Simulation summary

compound & space group & theory & result \\
\hline
Zn2SiO4 & R-3 & hybrid DFT (HSE06) & volume of the conventional unit cell (hexagonal axes, 126 atoms) 1579 Å³ \\
Hf$_{2}$Zr$_{3}$Si$_{5}$ & Cmcm & DFT (r2SCAN) & volume of the conventional unit cell 692.4 Å³; number of formula units Z 4; volume per atom 17.31 Å³ \\
Zr$_{5}$Al$_{2}$B$_{3}$ & R$\bar{3}$m & hybrid DFT (HSE06) & volume of the conventional unit cell (hexagonal axes) 535.0 Å³; number of atoms in the cell 30 \\
In$_{3}$GaAlAs$_{5}$ & Cm & PBE0 & volume of the conventional unit cell 520.7 Å³; number of atoms in the cell 20 \\
HfSn$_{3}$O$_{8}$ & P2/m & DFT (PBEsol) & volume of the conventional unit cell 147.2 Å³; number of atoms in the cell 12; volume per atom 12.27 Å³ \\
Ba$_{2}$MgF$_{6}$ & I4/mmm & PBEsol+D3(BJ) & volume of the conventional unit cell 256.0 Å³; number of formula units Z 2 \\
Ca$_{3}$CoRhO$_{6}$ & R$\bar{3}$c & hybrid DFT (HSE06) & volume of the conventional unit cell (hexagonal axes, 66 atoms) 782.1 Å³; volume per atom 11.85 Å³ \\
Cu3SbTe4 & P-43m & DFT (LDA) & volume of the conventional unit cell 212.2 Å³; number of formula units Z 1 \\
CdSnS$_{2}$ & R3m & DFT (LDA) & volume of the conventional unit cell (hexagonal axes) 304.0 Å³; number of formula units Z 3; volume per atom 25.33 Å³ \\
Li$_{2}$Ag & P6/mmm & PET-OMat-S (machine-learned potential) & volume of the conventional unit cell (Z = 1) 48.81 Å³; volume per atom 16.27 Å³ \\
Li$_{6}$SrLa$_{4}$V$_{8}$O$_{24}$ & P2 & DFT (r2SCAN) & volume of the conventional unit cell 466.1 Å³; number of atoms in the cell 43 \\
Na$_{2}$HgSiSe$_{4}$ & I$\bar{4}$2m & DFT (r2SCAN) & volume of the conventional unit cell 451.0 Å³; number of formula units Z 2 \\